We ran optB86b-vdW on the potassium platinum oxide KPt₂O₃ (R-3m) and found that its ρ_calc is 7.65 g/cc and its decomposition energy ΔEd (compound minus competing phases) is 78 meV per atom.
When Ti4N3 (R-3m) is calculated with r²SCAN, the small-sphere absorption in water over the 400–700 nm range is 22 μm²/μm³ and the small-sphere absorption in water over the 700–1350 nm range is 4.4 μm²/μm³.
We ran HSE on interstitial Ta in monoclinic HfO2 (P21/c) and found that its 0–0 transition energy for hole capture starting from charge state +3 is 3.02 eV, its Franck–Condon relaxation energy on hole trapping by the +3 charge state is 1.03 eV, its PL peak position for radiative hole capture by the +3 charge state is 1.98 eV and its PL FWHM (300 K, hole capture, initial charge +3) is 0.65 eV.
When intermetallic Hf₃Fe₄In (R-3m) is calculated with r²SCAN, the calculated VBM–CBM gap is 0.00 eV.
We ran GGA-PBEsol on cinnabar-type CdTe (+1% axial strain along [1-100] at fixed cross-section) and found that its lowest ω_opt(Γ) (< 0 if imaginary) is 16.84 cm^-1.
We ran r2SCAN+rVV10 on P63/m Ti3Se4(10-10) on Pm-3m BaNbO3(110) and found that its shortest interfacial contact distance is 1.88 Å.
We ran r²SCAN on FeIr2Mg3 (P4/mmm) (remark: not the ground state) and found that its lowest ω_opt(Γ) (< 0 if imaginary) is 88.64 cm^-1.
When Na₂Co(SeO₄)₂·2H₂O (P-1) is calculated with r2SCAN+U, the conduction-band effective mass is 0.60 m_0.